Calculated properties

When Na5Mg12Al12 (I-43m) is calculated with DFT-PBEsol, the ρ is 2.03 g/cm^3 and the density of states at the Fermi energy is 0.26 per eV per atom. When double perovskite Ba<sub>2</sub>LuNbO<sub>6</sub> is calculated with DFT-PBE, the ρ is 7.05 g/cm^3, the E<sub>compound</sub> − E<sub>competing</sub> phases is -49 meV per atom and the cohesive energy of the solid is 6.46 eV/atom.